triclinic intermetallic Hf3MoMn8 (space group P1, #1); r2SCAN meta-GGA; magnetic moment per atom 0.0 μB per atom
Ca2N2F (space group C2/c); HSE06 with spin–orbit coupling; undoped Seebeck coefficient at 300 K 0 uV/K; undoped Seebeck coefficient at 600 K 1 uV/K; undoped Seebeck coefficient at 900 K 2 uV/K